Simulation summary

When YRh2Ga3 [No. 191] is calculated with DFT (r2SCAN), the unit cell volume (6 atoms) is 101.4 Å³ and the volume per atom is 16.90 Å³.
We ran MS-B86bl on MgCuAl [No. 107] and found that its unit cell volume is 96.11 Å³ and its number of atoms in the cell is 6.
When Sb2STeSe [P2/m] is calculated with r2SCAN+D3(BJ), the unit cell volume is 280.5 Å³ and the number of formula units Z is 2.
We ran DFT (PBEsol) on SnSi5Ge6 [C2] and found that its unit cell volume is 538.8 Å³, its number of formula units Z is 2 and its volume per atom is 22.45 Å³.
When Mg5AgAuZn5 [No. 6] is calculated with PET-MAD-S 1.6 (machine-learned potential), the unit cell volume is 214.8 Å³, the number of formula units Z is 1 and the volume per atom is 17.90 Å³.
When Ru is calculated with DFT-LDA, the unit cell volume is 26.14 Å³ and the number of atoms in the cell is 2.
We ran DFT (PBE) on HfTi2VN4 [No. 10] and found that its unit cell volume is 80.63 Å³, its number of atoms in the cell is 8 and its volume per atom is 10.08 Å³.
When CoC4N2H4Cl2 [No. 65] is calculated with r2SCAN+rVV10, the unit cell volume (Z = 2) is 292.7 Å³ and the volume per atom is 11.26 Å³.
When ZrCl2 [No. 194] is calculated with HSE06+D3, the unit cell volume (Z = 2) is 122.2 Å³.
We ran HSEsol on ordered In0.75Ga0.25P [No. 115] and found that its unit cell volume is 189.4 Å³, its number of atoms in the cell is 8 and its volume per atom is 23.68 Å³.
When NiSi [No. 59] is calculated with DFT (PBEsol), the unit cell volume is 45.20 Å³ and the number of atoms in the cell is 4.
We ran DFT (PBE) on CoNi3Si4 [R3] and found that its unit cell volume (hexagonal axes) is 272.0 Å³ and its number of atoms in the cell is 24.